Computed values

Compound, Theory, Intrinsic ferroelectric switching field E_sw [MV/cm]
LiNbO3-type zinc metatitanate, a switching path (energies and Berry phases in r2SCAN), 8.2